When orthorhombic zinc scandium aluminum sulfide ZnScAlS<sub>4</sub> [Imma, #74] is calculated with HSE, the calculated band gap is 2.1 eV. We ran HSE on triclinic C<sub>8</sub>H<sub>11</sub>Br<sub>3</sub>Ti [P-1, #2] and found that its calculated band gap is 3.3 eV.